Simulation summary

- rhombohedral actinium gallium fluoride (AcGaF6) (space group R-3m): r2SCAN+rVV10 conventional cell volume (hexagonal axes) 302.9 Å³, number of formula units Z 3
- In4Ga2AlAs7 (space group C2): r2SCAN meta-GGA unit cell volume (28 atoms) 724.3 Å³, volume per atom 25.87 Å³
- orthorhombic cesium mercury gallium selenide (CsHg2GaSe4) (space group I222): SevenNet-0 (machine-learned potential) cell volume V (16 atoms) 565.2 Å³
- trigonal SnGeSi4 (space group P3m1): RPBE unit cell volume 143.1 Å³, number of formula units Z 1, volume per atom 23.85 Å³